NbGa3B2 (Amm2) by DFT-r2SCAN => total magnetic moment 0.00 μB per formula unit
CoAg6 (R-3m) by vdW-DF2 (remark: another spin order may be lower) => net magnetic moment 1.56 μB/formula unit
La2CoAs4 (Pm) by DFT-r2SCAN => magnetic moment 0.00 μB per formula unit
FeCo2Rh (I-4m2) by DFT-HSE06 (remark: another spin order may be lower) => net magnetic moment per formula unit 8.02 μB
AgMn2F6 (R3) by r²SCAN+U => magnetic moment 0.00 μB/formula unit
MgRh2Ge (Pnma) by DFT-r2SCAN => total magnetic moment 0.00 μB/formula unit
K3HP2O6F2 (Cc) by DFT-r2SCAN => magnetic moment per formula unit 0.00 μB
WFe5P3 (Amm2) by DFT-r2SCAN => net moment 12.12 μB per formula unit